Simulation summary

## orthorhombic Y<sub>2</sub>NiAs (yttrium nickel arsenide) [Amm2]
r2SCAN meta-GGA results
K<sub>0</sub>: 91 GPa

## tetragonal CaWO<sub>4</sub> (calcium tungsten oxide) [I4<sub>1</sub>/a]
BEEF-vdW results
formation energy from the elements: -2.72 eV per atom
experimental value: formation enthalpy -1640.2 kJ/mol (tetragonal, 298 K)

## monoclinic V<sub>3</sub>NiC (vanadium nickel carbide) [P2<sub>1</sub>/m]
r2SCAN meta-GGA results
intraband plasma frequency: 2.66 eV
root-mean-square Fermi velocity: 2.02 ×10⁵ m/s
ρ<sub>0λ</sub> product: 16.3 ×10⁻¹⁶ Ω m²
minimum plasma frequency: 2.02 eV
maximum plasma energy ħω_p: 3.25 eV
ρλ along the most favorable axis: 11.8 ×10⁻¹⁶ Ω m²

## tetragonal Ba-Pd-Pt-Sn compound BaPdPtSn<sub>2</sub> [I-4m2]
r2SCAN meta-GGA results
(ρλ)_max (worst transport axis): 21.8 ×10⁻¹⁶ Ω m²

## cubic Lu-Ni-Cd compound LuNi<sub>4</sub>Cd [F-43m]
r2SCAN meta-GGA results
electron–phonon coupling constant λ: 0.14
proportion of the total e-ph coupling strength λ carried by the three lowest-lying branches: 12 %
superconducting critical temperature T<sub>c</sub>: 0.00 K
superconducting critical temperature T<sub>c</sub> (anisotropic calculation): 0.00 K
renormalized Sommerfeld coefficient γ<sub>0</sub>(1 + λ<sub>ep</sub>): 10 mJ/(K² mol of formula units)
N(E<sub>F</sub>) for both spins: 0.65 per eV per atom

## (101)-oriented tetragonal SrMnSbF surface [P4/nmm], terminated by Sr over MnF
r2SCAN meta-GGA results
E<sub>surf</sub>: 0.70 J m-2

## hexagonal K<sub>4</sub>I<sub>2</sub>O<sub>9</sub> [P6<sub>3</sub>/mmc], holes
r2SCAN with spin–orbit coupling results
remark: The holes are so heavy that they may hop rather than move in bands, which the calculation assumes
(PF/τ)_max (300 K): 4.4 ×10¹⁰ W/(m K² s)
(PF/τ)_max (600 K): 4.2 ×10¹⁰ W/(m K² s)
(PF/τ)_max (900 K): 3.7 ×10¹⁰ W/(m K² s)

## monoclinic KEuP<sub>4</sub>O<sub>12</sub> [P2<sub>1</sub>/c]
r2SCAN meta-GGA results
E above hull: 0.0 meV per atom
cohesive energy: 5.37 eV per atom
density: 3.45 g/cm^3

## CdHgS2 [Pna21], +1.5% biaxial strain in the (001) plane
PET-OMat-S (machine-learned potential) results
strain energy E<sub>s</sub>: 3.207 meV per atom
⟨σ<sub>∥</sub>⟩ (tension positive): 1.281 GPa

## orthorhombic Zn<sub>2</sub>AlO<sub>2</sub>N [Cmc2<sub>1</sub>], vacant aluminum site (Va<sub>Al</sub>)
HSE06 hybrid DFT results
(-/+) charge transition level above the VBM: 1.88 eV
(-/+) charge transition level below the CBM: 1.43 eV
(2-/-) charge transition level above the VBM: 3.11 eV

## Ba2MgH6 [P-3m1]
r2SCAN meta-GGA results
net magnetic moment μ: 0.00 μB per atom

## Cs2PbI4 [C2/m]
r2SCAN+rVV10 results
electron effective mass m<sub>e</sub>* along the b direction: 0.23 mₑ
electron mass parallel to the a-axis: 1.1 mₑ
electron effective mass perpendicular to the ab plane: 43 mₑ